{"compound": "Ti8FeCo3In4", "space_group": "P1", "method": "HSE06", "cell volume (16 atoms) [Å³]": 265.7}
{"compound": "AuNiSb", "space_group": "F-43m", "method": "HSE06", "unit-cell volume [Å³]": 217.4, "number of atoms in the cell": 12, "volume per atom [Å³]": 18.12}
{"compound": "ordered Sc3AsSe0.5S1.5", "space_group": "C2/m, no. 12", "method": "r2SCAN", "cell volume [Å³]": 457.7, "number of atoms in the cell": 24}
{"compound": "TiSc2C2", "space_group": "C2/c, no. 15", "method": "r2SCAN", "unit cell volume [Å³]": 288.5, "number of formula units Z": 4}
{"compound": "ZnGeN2", "space_group": "I-42d, no. 122", "method": "HSE06", "unit-cell volume (Z = 4) [Å³]": 181.4}
{"compound": "NiB2O4", "space_group": "C2/c", "method": "r2SCAN", "unit cell volume (28 atoms) [Å³]": 213.6}
{"compound": "AlCu", "space_group": "Cmcm, no. 63", "method": "PET-OMat-S (machine-learned potential)", "unit-cell volume (Z = 4) [Å³]": 109.3, "volume per atom [Å³]": 13.66}
{"compound": "Ga2CoSe3", "space_group": "R-3m, no. 166", "method": "r2SCAN+rVV10", "cell volume (hexagonal axes) [Å³]": 827.3, "number of atoms in the cell": 36}
{"compound": "Pb2SeO4F2", "space_group": "C2/c, no. 15", "method": "r2SCAN+rVV10", "volume of the unit cell [Å³]": 535.3, "number of formula units Z": 4}
{"compound": "AuPd3Zr4", "space_group": "Pm, no. 6", "method": "r2SCAN+D3(BJ)-ATM", "volume of the conventional unit cell [Å³]": 153.3, "number of atoms in the cell": 8}
{"compound": "half-Heusler LuPdBi", "space_group": "F-43m", "method": "PET-OMat-S (machine-learned potential)", "cell volume [Å³]": 295.0, "number of formula units Z": 4, "volume per atom [Å³]": 24.58}
{"compound": "CuPdCo2O", "space_group": "P4/mmm, no. 123", "method": "PBEsol", "volume of the unit cell [Å³]": 57.19, "number of atoms in the cell": 5}
{"compound": "PtRu2Y4", "space_group": "R-3m, no. 166", "method": "r2SCAN", "volume of the unit cell (hexagonal axes) [Å³]": 471.9, "number of atoms in the cell": 21}
{"compound": "NbVGe4", "space_group": "C2/m, no. 12", "method": "r2SCAN", "volume of the conventional unit cell (12 atoms) [Å³]": 185.0}
{"compound": "NaBrF2", "space_group": "P63/mmc, no. 194", "method": "HSE06", "unit-cell volume [Å³]": 148.7, "number of formula units Z": 2}
{"compound": "V4Ru3Ir", "space_group": "Pmmm", "method": "r2SCAN", "cell volume (8 atoms) [Å³]": 108.9}
{"compound": "AlTiRh2", "space_group": "P4/mmm, no. 123", "method": "r2SCAN", "conventional cell volume (Z = 1) [Å³]": 56.40}
{"compound": "Cr3Si", "space_group": "Fm-3m, no. 225", "method": "PBEsol", "volume of the unit cell [Å³]": 179.7, "number of atoms in the cell": 16, "volume per atom [Å³]": 11.23}
{"compound": "Cu3YSr2O6", "space_group": "P4/mmm, no. 123", "method": "r2SCAN", "unit cell volume (Z = 1) [Å³]": 164.5, "volume per atom [Å³]": 13.71}
{"compound": "BiSnAg6", "space_group": "Pmm2, no. 25", "method": "r2SCAN", "unit cell volume (Z = 1) [Å³]": 157.6, "volume per atom [Å³]": 19.70}
{"compound": "PdPtTi2", "space_group": "P4/mmm, no. 123", "method": "MS-PBEl", "unit cell volume (4 atoms) [Å³]": 60.89, "volume per atom [Å³]": 15.22}
{"compound": "CdMg2S2Se", "space_group": "Imm2", "method": "PBEsol", "unit-cell volume (12 atoms) [Å³]": 291.9}
{"compound": "HfZn2SiO6", "space_group": "R3, no. 146", "method": "OFR2", "volume of the conventional unit cell (hexagonal axes) [Å³]": 297.6, "number of formula units Z": 3}
{"compound": "NbWSi2", "space_group": "P4mm, no. 99", "method": "MS-B86bl", "conventional cell volume (4 atoms) [Å³]": 58.87}
{"compound": "ordered Mg0.5Zn0.5S0.25Te0.75", "space_group": "Cm, no. 8", "method": "PBEsol", "unit cell volume [Å³]": 445.0, "number of atoms in the cell": 16, "volume per atom [Å³]": 27.81}
{"compound": "Na2AuSb", "space_group": "P63/mmc", "method": "r2SCAN+rVV10", "unit cell volume (8 atoms) [Å³]": 194.3}
{"compound": "TiO2", "space_group": "C2/m, no. 12", "method": "r2SCAN", "unit-cell volume (18 atoms) [Å³]": 210.3}
{"compound": "Al3Ru2", "space_group": "P-3m1, no. 164", "method": "HSE06", "unit cell volume [Å³]": 75.63, "number of atoms in the cell": 5, "volume per atom [Å³]": 15.13}
{"compound": "Cu3MgO4", "space_group": "P-1", "method": "r2SCAN", "unit cell volume [Å³]": 78.48, "number of atoms in the cell": 8}
{"compound": "GeSb2O6", "space_group": "P312, no. 149", "method": "r2SCAN+rVV10", "unit-cell volume (Z = 1) [Å³]": 110.2}
{"compound": "AlInNSb", "space_group": "R3m, no. 160", "method": "PET-OMAD-S (machine-learned potential)", "volume of the unit cell (hexagonal axes, Z = 3) [Å³]": 256.4}
{"compound": "ErOF", "space_group": "R-3m", "method": "rVV10", "unit-cell volume (hexagonal axes, 18 atoms) [Å³]": 239.5}